DFT results

## CrO<sub>24</sub>Sr<sub>7</sub>Ta<sub>4</sub>V<sub>4</sub> (P2/c, #13)
r²SCAN+U results
volume of the unit cell (80 atoms): 979.2 Å³

## TiV5B8 (P-4m2)
r2SCAN results
volume of the unit cell: 120.1 Å³
number of atoms in the cell: 14